## SrAu₅ (P6/mmm)
PET-OMat-S (machine-learned potential) results
volume of the unit cell (6 atoms): 131.5 Å³
volume per atom: 21.91 Å³

## TaAlCu₄ (F4̄3m)
EAM (force field) results
cell volume V (24 atoms): 325.6 Å³

## NaScF4 (P4/nbm)
DFT-PBEsol results
cell volume (Z = 2): 144.6 Å³

## ZrNb₃O₆ (R3̄)
DFT-r2SCAN results
unit cell volume (hexagonal axes): 843.6 Å³
number of atoms in the cell: 60
volume per atom: 14.06 Å³